crystal	symmetry	system	functional	remark	result
monoclinic Zr₂Co₂Si	C2/c, monoclinic	-	DFT (r2SCAN)	-	shear modulus 48.3 GPa; Young's modulus 132 GPa; Poisson ratio 0.37; density 7.17 g/cm³; hydrostatic bulk modulus 169 GPa; universal anisotropy index 0.84
orthorhombic FeAlF₅	Immm, orthorhombic	-	MACE-MPA-0 (machine-learned potential)	without LO-TO splitting	highest zone-center phonon 635 cm⁻¹
Sr3(AsO4)2	P21/c	-	r2SCAN shifted to the HSE06 gap	-	refractive index at long wavelengths 1.63; electronic permittivity 2.66; refractive index at 589 nm 1.65; birefringence at long wavelengths 0.029; birefringence at 589 nm 0.030; Abbe number 55
monoclinic Tl₂Cu₂NpS₄	C2/m, monoclinic	absolute temperature 300 K	DFT (r2SCAN)	-	lattice thermal conductivity (a) 0.78 W/(m K); lattice thermal conductivity (b) 0.91 W/(m K); lattice thermal conductivity (c) 0.37 W/(m K)
NaInI2	R3m	-	r2SCAN+rVV10	-	formation energy -0.9 eV per atom
Ca₃Zn₃Te₂O₁₂ garnet	-	Te antisite on the Zn site	r2SCAN with HSE06 band edges	further charges may be stable	unpaired electrons (charge +4) 0.00; unpaired electrons (charge +2) 0.00; unpaired electrons (charge +1) 1; unpaired electrons (charge 0) 0.00
monoclinic MnPS₃	C2/m, monoclinic	neutral vacancy on the Mn sublattice, under manganese-rich conditions	r2SCAN+rVV10	-	unrelaxed formation energy 3.86 eV; change of net moment 3.1 μB
trigonal Hg₂ZnTe₃ (112̄0) surface	P3m1, trigonal	6.7-Å-thick slab	HSE12s	doubtful: it includes the strain energy of another functional's geometry	surface energy 0.2 J/m²
AlB2-type TaB₂	P6/mmm, hexagonal	+2.4% [112̄0] uniaxial strain	DFT (PBEsol)	-	lowest optical phonon at the zone centre (negative if imaginary) 380.7 cm⁻¹
Sb(0001) (R3̄m)/AgTcO₄(001) (I4₁/a) junction	-	-	r2SCAN+rVV10	this method failed a lab check: work of separation	work of separation 0.42 J/m²
orthorhombic Y₂RhIrIn₄	Amm2, orthorhombic	-	DFT (r2SCAN)	-	interband ε2 (3 eV) 16; interband ε2 (5 eV) 7.9
HfSnO4	I-4m2	-0.8% biaxial strain in the (110) plane	PET-OMAD-S (machine-learned potential)	-	volume 14 Å³ per atom